DFT results

- La₂PtCu₃ in No. 69: DFT (r2SCAN) elastic constant (C44) 6.7 GPa, elastic constant (C55) 17.9 GPa, elastic constant (C66) 17.4 GPa
- TiV₈Mo₃ in No. 156: DFT (r2SCAN) elastic constant (C11) 317 GPa, elastic constant (C12) 155 GPa, elastic constant (C13) 166 GPa, elastic constant (C33) 272 GPa, elastic constant (C44) 71.3 GPa, elastic constant (C14) 0.2 GPa
- HfTaTe₄ in No. 12: r2SCAN+rVV10 elastic constant (C11) 39.7 GPa, elastic constant (C12) 17.2 GPa, elastic constant (C13) 15.9 GPa, elastic constant (C22) 93.9 GPa, elastic constant (C23) 12.0 GPa, elastic constant (C33) 82.3 GPa
- Pd₂InGe in No. 11: DFT (r2SCAN) elastic constant (C46) -6.2 GPa
- ordered Ta₀.₅Nb₀.₅Fe in No. 225: DFT (r2SCAN) elastic constant (C11) 301 GPa, elastic constant (C12) 139 GPa, elastic constant (C44) 66.6 GPa
- C13H9F2NO in P-1: r2SCAN+rVV10 elastic constant (C45) -0.9 GPa, elastic constant (C46) 0.8 GPa, elastic constant (C56) -1.6 GPa
- SnSeS in No. 12: r2SCAN+rVV10 elastic constant (C46) -3.6 GPa
- SrMg₂IrGa in No. 123: DFT (r2SCAN) elastic constant (C11) 160 GPa, elastic constant (C12) 2.5 GPa, elastic constant (C13) 8.2 GPa, elastic constant (C33) 224 GPa, elastic constant (C44) 9.0 GPa, elastic constant (C66) 5.5 GPa
- Zr₂CuAl₂ in No. 12: DFT (r2SCAN) elastic constant (C11) 240 GPa, elastic constant (C12) 73.9 GPa, elastic constant (C13) 57.5 GPa, elastic constant (C22) 182 GPa, elastic constant (C23) 99.2 GPa, elastic constant (C33) 201 GPa
- Cu₅Ge₂S₇ in No. 5: DFT (r2SCAN) elastic constant (C11) 134 GPa, elastic constant (C12) 69.3 GPa, elastic constant (C13) 52.7 GPa, elastic constant (C22) 114 GPa, elastic constant (C23) 72.1 GPa, elastic constant (C33) 127 GPa
- Pd₃AuSn₂Sb₆ in No. 148: DFT (r2SCAN) elastic constant (C11) 110 GPa, elastic constant (C12) 77.6 GPa, elastic constant (C13) 73.0 GPa, elastic constant (C33) 123 GPa, elastic constant (C44) 23.8 GPa, elastic constant (C14) 3.6 GPa
- PdIrTe₄ in No. 10: r2SCAN+rVV10 elastic constant (C11) 68.8 GPa, elastic constant (C12) 33.5 GPa, elastic constant (C13) 39.2 GPa, elastic constant (C22) 142 GPa, elastic constant (C23) 44.7 GPa, elastic constant (C33) 145 GPa
- Cr₄OF₁₁ in No. 1: r2SCAN+U elastic constant (C44) 31.9 GPa, elastic constant (C55) 30.1 GPa, elastic constant (C66) 106 GPa, elastic constant (C14) 9.9 GPa, elastic constant (C15) -0.9 GPa, elastic constant (C16) -2.3 GPa
- ordered Ta₀.₅Nb₀.₅Co in No. 11: DFT (r2SCAN) elastic constant (C11) 344 GPa, elastic constant (C12) 149 GPa, elastic constant (C13) 134 GPa, elastic constant (C22) 307 GPa, elastic constant (C23) 171 GPa, elastic constant (C33) 283 GPa
- Cu₃Ti(PO₄)₄ in No. 6: DFT (r2SCAN) elastic constant (C44) 34.0 GPa, elastic constant (C55) 32.4 GPa, elastic constant (C66) 6.9 GPa, elastic constant (C15) 5.5 GPa, elastic constant (C25) 0.0 GPa, elastic constant (C35) 18.2 GPa
- Sr(HSeO₃)₂ in No. 2: r2SCAN+rVV10 elastic constant (C44) 11.9 GPa, elastic constant (C55) 21.4 GPa, elastic constant (C66) 29.0 GPa, elastic constant (C14) -2.1 GPa, elastic constant (C15) 3.2 GPa, elastic constant (C16) 3.8 GPa
- Co₂MnSe₆ in No. 12: r2SCAN+rVV10 elastic constant (C46) 5.9 GPa
- ordered Ti₅Ge₁.₅Si₁.₅ in No. 189: DFT (r2SCAN) elastic constant (C11) 287 GPa, elastic constant (C12) 116 GPa, elastic constant (C13) 53.1 GPa, elastic constant (C33) 279 GPa, elastic constant (C44) 93.9 GPa
- Mg₈Zn₂Al in No. 71: DFT (r2SCAN) elastic constant (C11) 97.1 GPa, elastic constant (C12) 36.4 GPa, elastic constant (C13) 12.9 GPa, elastic constant (C22) 62.8 GPa, elastic constant (C23) 36.6 GPa, elastic constant (C33) 90.4 GPa
- ScHfSnC in No. 186: DFT (r2SCAN) elastic constant (C11) 250 GPa, elastic constant (C12) 63.5 GPa, elastic constant (C13) 59.4 GPa, elastic constant (C33) 236 GPa, elastic constant (C44) 76.5 GPa
- BaMnSn2Se4 in Cmcm: r2SCAN+rVV10 elastic constant (C11) 82.4 GPa, elastic constant (C12) 40.2 GPa, elastic constant (C13) 27.6 GPa, elastic constant (C22) 71.2 GPa, elastic constant (C23) 33.3 GPa, elastic constant (C33) 73.1 GPa
- Np₂PON in No. 156: DFT (r2SCAN) elastic constant (C11) 244 GPa, elastic constant (C12) 95.5 GPa, elastic constant (C13) 81.3 GPa, elastic constant (C33) 238 GPa, elastic constant (C44) 91.4 GPa, elastic constant (C14) -1.4 GPa
- Ti3Si4 in Cmcm: DFT (r2SCAN) elastic constant (C44) 52.2 GPa, elastic constant (C55) 121 GPa, elastic constant (C66) 107 GPa
- Sr₂ZnS₃ in No. 62: DFT (r2SCAN) elastic constant (C11) 78.8 GPa, elastic constant (C12) 33.3 GPa, elastic constant (C13) 39.2 GPa, elastic constant (C22) 106 GPa, elastic constant (C23) 27.5 GPa, elastic constant (C33) 88.4 GPa
- C₁₄H₁₄N₄O₄ in No. 2: r2SCAN+rVV10 elastic constant (C24) -7.3 GPa, elastic constant (C25) -13.3 GPa, elastic constant (C26) 15.3 GPa, elastic constant (C34) -4.9 GPa, elastic constant (C35) -7.9 GPa, elastic constant (C36) 9.0 GPa
- La₄AuAl₁₂ in No. 229: DFT (r2SCAN) elastic constant (C11) 139 GPa, elastic constant (C12) 40.9 GPa, elastic constant (C44) 57.8 GPa
- Na₂Zn₂TeO₆ in No. 12: DFT (r2SCAN) elastic constant (C44) 30.6 GPa, elastic constant (C55) 30.5 GPa, elastic constant (C66) 63.0 GPa, elastic constant (C15) 4.7 GPa, elastic constant (C25) 1.6 GPa, elastic constant (C35) -2.0 GPa
- Sr₃Mg₂Bi₄ in No. 12: r2SCAN+rVV10 elastic constant (C44) 27.7 GPa, elastic constant (C55) 23.2 GPa, elastic constant (C66) 18.3 GPa, elastic constant (C15) 4.1 GPa, elastic constant (C25) -1.1 GPa, elastic constant (C35) 5.3 GPa
- Ti₅VC₄ in No. 12: DFT (r2SCAN) elastic constant (C11) 380 GPa, elastic constant (C12) 104 GPa, elastic constant (C13) 115 GPa, elastic constant (C22) 408 GPa, elastic constant (C23) 96.4 GPa, elastic constant (C33) 306 GPa
- LiMnCrO₄ in No. 74: r2SCAN+U elastic constant (C44) 92.0 GPa, elastic constant (C55) 98.4 GPa, elastic constant (C66) 59.2 GPa
- Na₂TeBr₆ in No. 148: r2SCAN+rVV10 elastic constant (C11) 29.9 GPa, elastic constant (C12) 9.7 GPa, elastic constant (C13) 7.5 GPa, elastic constant (C33) 18.8 GPa, elastic constant (C44) 6.3 GPa, elastic constant (C14) 0.0 GPa
- Rb3Sn2(SO4)2Cl3 in C2/m: DFT (r2SCAN) elastic constant (C46) 1.2 GPa